Calculated properties

Compound & Symmetry & Method & Remark & Result \\
\hline
Na$_{2}$NiPtO$_{4}$ & P2/m & r2SCAN+U & - & Néel point 9.3 K; mean-field estimate of the ordering temperature 25 K; paramagnetic Curie–Weiss temperature 8.6 K \\
La2CoFeO6 & Fm-3m & r2SCAN+U & - & Néel point 57 K; mean-field estimate of the ordering temperature 94 K; paramagnetic Curie–Weiss temperature 44 K; spin-wave bandwidth 13 meV; spin-wave velocity v$_{sw}$ (maximum) 3.9 km s⁻¹; minimum magnon velocity v$_{min}$ 1.7 km s⁻¹ \\
Na2CeCoF8 & P2/m & r2SCAN+U & - & Néel point 4.7 K; mean-field estimate of the ordering temperature 23 K; paramagnetic Curie–Weiss temperature -22 K; spin-wave bandwidth 4.0 meV; spin-wave velocity v$_{sw}$ (maximum) 2.2 km s⁻¹; minimum magnon velocity v$_{min}$ 0.20 km s⁻¹ \\
Rb$_{2}$OsBr$_{2}$Cl$_{4}$ & Fmmm & r2SCAN+rVV10 & - & Néel point 63 K; mean-field estimate of the ordering temperature 84 K; paramagnetic Curie–Weiss temperature -84 K; spin-wave bandwidth 22 meV; spin-wave velocity v$_{sw}$ (maximum) 16 km s⁻¹; minimum magnon velocity v$_{min}$ 9.8 km s⁻¹ \\
NaOsF$_{6}$ & Fm$\bar{3}$m & DFT-r2SCAN & - & Néel point 1.2 K; mean-field estimate of the ordering temperature 3.8 K; paramagnetic Curie–Weiss temperature -11 K \\
KCrZrS$_{4}$ & Pm & DFT-r2SCAN & - & Néel point 44 K; mean-field estimate of the ordering temperature 117 K; paramagnetic Curie–Weiss temperature 53 K; spin-wave bandwidth 38 meV; spin-wave velocity v$_{sw}$ (maximum) 5.1 km s⁻¹ \\
CuCoAs$_{2}$O$_{7}$ & P1 & r2SCAN+U & Some of its fitted couplings may be false, so none of these values can be relied on & Néel point 46 K; mean-field estimate of the ordering temperature 74 K; paramagnetic Curie–Weiss temperature -54 K; spin-wave bandwidth 46 meV; spin-wave velocity v$_{sw}$ (maximum) 6.0 km s⁻¹; minimum magnon velocity v$_{min}$ 2.8 km s⁻¹ \\
iron(III) arsenate & P3$_{1}$21 & r2SCAN+U & - & Néel point 31 K; mean-field estimate of the ordering temperature 46 K; paramagnetic Curie–Weiss temperature -59 K; spin-wave bandwidth 5.3 meV; spin-wave velocity v$_{sw}$ (maximum) 3.1 km s⁻¹; minimum magnon velocity v$_{min}$ 2.0 km s⁻¹ \\
Na2MgMnO4 & P2/m & r2SCAN+U & - & Néel point 22 K; mean-field estimate of the ordering temperature 73 K; paramagnetic Curie–Weiss temperature 60 K; spin-wave bandwidth 27 meV; spin-wave velocity v$_{sw}$ (maximum) 1.4 km s⁻¹; minimum magnon velocity v$_{min}$ 0.30 km s⁻¹ \\
CaFeOSe & Cmc2$_{1}$ & DFT-r2SCAN & - & Néel point 232 K; mean-field estimate of the ordering temperature 574 K; paramagnetic Curie–Weiss temperature -461 K; spin-wave bandwidth 81 meV; spin-wave velocity v$_{sw}$ (maximum) 29 km s⁻¹; minimum magnon velocity v$_{min}$ 8.8 km s⁻¹ \\
Ru$_{2}$TaSn & I4/mmm & DFT-r2SCAN & - & Néel point 282 K; mean-field estimate of the ordering temperature 415 K; paramagnetic Curie–Weiss temperature 356 K; spin-wave bandwidth 711 meV \\
LaGdO$_{2}$I$_{2}$ & P4mm & r2SCAN+rVV10 & - & Néel point 2.7 K; mean-field estimate of the ordering temperature 5.9 K; paramagnetic Curie–Weiss temperature -6.9 K \\
BiFeO$_{4}$ & Cmmm & DFT-r2SCAN & - & Néel point 160 K; spin-wave bandwidth 41 meV \\
Mg$_{6}$RuO$_{8}$ & Fm$\bar{3}$m & DFT-r2SCAN & - & Néel point 5.2 K; mean-field estimate of the ordering temperature 14 K; paramagnetic Curie–Weiss temperature -41 K; spin-wave bandwidth 10 meV; spin-wave velocity v$_{sw}$ (maximum) 6.4 km s⁻¹; minimum magnon velocity v$_{min}$ 4.1 km s⁻¹ \\
Cs$_{2}$K$_{4}$Cu$_{2}$O$_{5}$ & C2 & r2SCAN+U & - & Néel point 2.7 K; mean-field estimate of the ordering temperature 38 K; paramagnetic Curie–Weiss temperature 33 K; spin-wave bandwidth 38 meV; spin-wave velocity v$_{sw}$ (maximum) 1.5 km s⁻¹; minimum magnon velocity v$_{min}$ 0.22 km s⁻¹ \\
ZnFeO(PO$_{4}$) & Cc & r2SCAN+U & - & Néel point 149 K; mean-field estimate of the ordering temperature 440 K; paramagnetic Curie–Weiss temperature -462 K; spin-wave bandwidth 45 meV; spin-wave velocity v$_{sw}$ (maximum) 23 km s⁻¹; minimum magnon velocity v$_{min}$ 3.3 km s⁻¹ \\